{"compound": "Ag14AuZn", "space_group": "Amm2", "method": "DFT-r2SCAN", "mean Bader atomic volume of silver [Å3]": 17.1, "mean Bader atomic volume of gold [Å3]": 20.2, "mean Bader atomic volume of zinc [Å3]": 13.8}
{"compound": "TiAgZn6", "space_group": "Amm2", "method": "DFT-r2SCAN", "mean Bader atomic volume of titanium [Å3]": 11.6, "mean Bader atomic volume of silver [Å3]": 18.0, "mean Bader atomic volume of zinc [Å3]": 14.9}
{"compound": "NbSrO3", "space_group": "#63", "method": "DFT-r2SCAN", "mean Bader atomic volume of strontium [Å3]": 16.9, "mean Bader atomic volume of niobium [Å3]": 9.9, "mean Bader atomic volume of oxygen [Å3]": 13.8}
{"compound": "Al3AuCu2Zr3", "space_group": "#189", "method": "DFT-r2SCAN", "mean Bader atomic volume of zirconium [Å3]": 15.3, "mean Bader atomic volume of copper [Å3]": 22.5, "mean Bader atomic volume of gold [Å3]": 31.4, "mean Bader atomic volume of aluminum [Å3]": 10.8}
{"compound": "FeMg14SrO16", "space_group": "#47", "method": "r2SCAN+U", "mean Bader atomic volume of strontium [Å3]": 12.9, "mean Bader atomic volume of magnesium [Å3]": 4.7, "mean Bader atomic volume of iron [Å3]": 9.0, "mean Bader atomic volume of oxygen [Å3]": 14.5}
{"compound": "Zn3LaAs3", "space_group": "#194", "method": "DFT-r2SCAN", "mean Bader atomic volume of lanthanum [Å3]": 21.9, "mean Bader atomic volume of zinc [Å3]": 16.1, "mean Bader atomic volume of arsenic [Å3]": 29.1}
{"compound": "Ce3Pa2PuN6", "space_group": "C2/m", "method": "DFT-r2SCAN", "mean Bader atomic volume of cerium [Å3]": 19.2, "mean Bader atomic volume of protactinium [Å3]": 17.4, "mean Bader atomic volume of plutonium [Å3]": 18.4, "mean Bader atomic volume of nitrogen [Å3]": 13.2}
{"compound": "EuNa3F6", "space_group": "#148", "method": "DFT-r2SCAN", "mean Bader atomic volume of sodium [Å3]": 8.2, "mean Bader atomic volume of europium [Å3]": 15.8, "mean Bader atomic volume of fluorine [Å3]": 18.1}
{"compound": "GaZnSr3", "space_group": "#63", "method": "r2SCAN+rVV10", "mean Bader atomic volume of strontium [Å3]": 26.2, "mean Bader atomic volume of zinc [Å3]": 42.4, "mean Bader atomic volume of gallium [Å3]": 46.3}
{"compound": "6H-Ru2YBa3O9", "method": "DFT-r2SCAN", "mean Bader atomic volume of barium [Å3]": 22.8, "mean Bader atomic volume of yttrium [Å3]": 11.7, "mean Bader atomic volume of ruthenium [Å3]": 9.9, "mean Bader atomic volume of oxygen [Å3]": 13.2}
{"compound": "LaCa3S4", "space_group": "#65", "method": "DFT-r2SCAN", "mean Bader atomic volume of calcium [Å3]": 13.5, "mean Bader atomic volume of lanthanum [Å3]": 21.9, "mean Bader atomic volume of sulfur [Å3]": 31.8}
{"compound": "SnCs2IBr3", "space_group": "#107", "method": "r2SCAN+rVV10", "mean Bader atomic volume of cesium [Å3]": 41.8, "mean Bader atomic volume of tin [Å3]": 22.1, "mean Bader atomic volume of iodine [Å3]": 60.0, "mean Bader atomic volume of bromine [Å3]": 41.7}
{"compound": "BaYP2O8", "space_group": "#12", "method": "DFT-r2SCAN", "mean Bader atomic volume of barium [Å3]": 24.5, "mean Bader atomic volume of yttrium [Å3]": 12.7, "mean Bader atomic volume of phosphorus [Å3]": 2.8, "mean Bader atomic volume of oxygen [Å3]": 17.5}
{"compound": "Ir7Hf", "space_group": "#225", "method": "DFT-r2SCAN", "mean Bader atomic volume of hafnium [Å3]": 10.6, "mean Bader atomic volume of iridium [Å3]": 15.3}
{"compound": "BaBiBO4", "space_group": "P21/m", "method": "DFT-r2SCAN", "mean Bader atomic volume of barium [Å3]": 24.5, "mean Bader atomic volume of bismuth [Å3]": 20.6, "mean Bader atomic volume of boron [Å3]": 1.2, "mean Bader atomic volume of oxygen [Å3]": 14.5}
{"compound": "KNiH9C2O10", "space_group": "#2", "method": "r2SCAN+U", "mean Bader atomic volume of potassium [Å3]": 19.4, "mean Bader atomic volume of nickel [Å3]": 8.9, "mean Bader atomic volume of hydrogen [Å3]": 1.6, "mean Bader atomic volume of carbon [Å3]": 3.4, "mean Bader atomic volume of oxygen [Å3]": 15.6}